DFT results

Task: estimate the mBEEF result for the (10-10) face of B6 Hf1 V2 in P6/mmm, no. 191 (d_slab = 13.7 Å).
Answer: calculated band gap 0.0 eV